Simulation summary

We ran mBEEF on cubic Sr$_2$TaNbO$_6$ [Fm$\bar{3}$m] and found that its unit cell volume is 526.0 Å³, its number of formula units Z is 4 and its volume per atom is 13.15 Å³.
When tetragonal CdSnSTe [I$\bar{4}$m2] is calculated with r²SCAN, the unit cell volume (16 atoms) is 421.2 Å³ and the volume per atom is 26.33 Å³.
We ran r2SCAN+SOC on NbGe2 [I4/mmm] and found that its cell volume is 97.56 Å³ and its number of formula units Z is 2.
When BaAg2SnTe4 [I222] is calculated with r²SCAN, the conventional cell volume (16 atoms) is 558.0 Å³.
We ran PBEsol on La2Pd4Pt2Ga [C2/m] and found that its cell volume is 333.2 Å³, its number of atoms in the cell is 18 and its volume per atom is 18.51 Å³.
We ran PW91+U on cubic BaTiO3 [Pm-3m] and found that its unit cell volume (Z = 1) is 66.51 Å³ and its volume per atom is 13.30 Å³.
We ran r²SCAN on triclinic LiGd$_2$MoO$_6$ [P$\bar{1}$] and found that its unit cell volume (20 atoms) is 251.8 Å³.
When rock-salt NaCl [Fm-3m] is calculated with vdW-DF2, the unit cell volume (Z = 4) is 185.0 Å³ and the volume per atom is 23.12 Å³.
When trigonal BiB$_2$O$_4$F [P3$_2$] is calculated with r²SCAN, the cell volume V (24 atoms) is 253.2 Å³.
When InAlPSb [P2221] is calculated with revTPSS, the cell volume is 218.1 Å³ and the number of formula units Z is 2.
We ran r²SCAN on Co3Pt7Ga2 [P-3m1] and found that its unit cell volume is 171.7 Å³ and its number of formula units Z is 1.
When orthorhombic VO$_2$F (vanadium dioxide fluoride) [Pna2$_1$] is calculated with r²SCAN, the conventional cell volume is 196.3 Å³ and the number of atoms in the cell is 16.
We ran r²SCAN on tetragonal La$_2$Ir$_4$BiSb$_3$ [P$\bar{4}$m2] and found that its unit cell volume (10 atoms) is 223.7 Å³ and its volume per atom is 22.37 Å³.
When AgMo$_6$S$_8$ Chevrel phase is calculated with r²SCAN, the volume of the unit cell (hexagonal axes, Z = 3) is 823.0 Å³.
When tetragonal CaCo$_2$AsP [I4mm] is calculated with PBEsol, the volume of the conventional unit cell is 146.5 Å³ and the number of atoms in the cell is 10.
When monoclinic Cu$_4$ZnCdGe$_2$S$_2$Se$_6$ [Cm] is calculated with PBEsol, the cell volume is 680.5 Å³ and the number of formula units Z is 2.
We ran PBE on hexagonal Hf$_5$C$_4$S [P6$_3$/mmc] and found that its conventional cell volume (20 atoms) is 271.2 Å³.
When Ti4SiC2 [Cmcm] is calculated with LDA, the unit cell volume is 339.4 Å³ and the number of atoms in the cell is 28.
We ran PET-OMat-S (machine-learned potential) on orthorhombic Pb$_3$HgSe$_2$Te$_2$ [Amm2] and found that its volume of the unit cell is 532.5 Å³ and its number of formula units Z is 2.
When AlB2-type BaGa$_2$ is calculated with LDA, the unit cell volume is 80.62 Å³ and the number of atoms in the cell is 3.
We ran r²SCAN on rhombohedral CdWF$_6$ [R$\bar{3}$] (remark: doubtful) and found that its unit cell volume (hexagonal axes) is 475.4 Å³ and its number of formula units Z is 3.
We ran r2SCAN+rVV10 on hexagonal Sc$_4$GeN$_3$ [P6$_3$/mmc] and found that its cell volume V is 211.5 Å³ and its number of formula units Z is 2.
We ran r2SCAN+rVV10 on YMgSb [I4/mmm] and found that its cell volume is 297.0 Å³ and its number of formula units Z is 4.
When tetragonal HfTaGe [I4/mmm] is calculated with PBEsol, the unit cell volume is 214.6 Å³ and the number of atoms in the cell is 12.
We ran SevenNet-l3i5 (machine-learned potential) on tetragonal AlNbO$_4$ (aluminium niobate) [I4$_1$/a] and found that its unit cell volume (24 atoms) is 240.5 Å³.
When ScLaBiAlO6 [R3] is calculated with CHGNet 0.3.0 (machine-learned potential), the cell volume V (hexagonal axes) is 372.0 Å³ and the number of atoms in the cell is 30.
We ran PBE+D3(BJ) on PbPtS4 [P-3m1] and found that its conventional cell volume is 120.9 Å³ and its number of atoms in the cell is 6.
We ran r²SCAN on delafossite PtCoO$_2$ and found that its unit-cell volume (hexagonal axes) is 122.7 Å³ and its number of atoms in the cell is 12.
When monoclinic Na$_5$LiB$_6$O$_{12}$ [C2] is calculated with r²SCAN, the unit-cell volume is 502.6 Å³ and the number of formula units Z is 2.
We ran PBEsol on Ba2SrAg12 [Fmmm] and found that its unit cell volume is 1398 Å³, its number of atoms in the cell is 60 and its volume per atom is 23.31 Å³.
When wurtzite indium(III) arsenide [P6$_3$mc] is calculated with r²SCAN, the volume of the unit cell is 114.0 Å³, the number of formula units Z is 2 and the volume per atom is 28.49 Å³.
When Mo4Pd5Pt3 [C2] is calculated with PBEsol, the unit cell volume is 351.6 Å³ and the number of atoms in the cell is 24.